## As₄NiPd₃TiZr₂ in Pm, No. 6
r2SCAN results
average QTAIM charge of Zr: 1.69 e
average QTAIM charge of Ti: 1.46 e
average QTAIM charge of Ni: -0.12 e
average QTAIM charge of Pd: -0.50 e
average QTAIM charge of As: -0.80 e

## Na2RhCuH6 in P-3m1
HSE06 results
calculated bandgap energy: 1.75 eV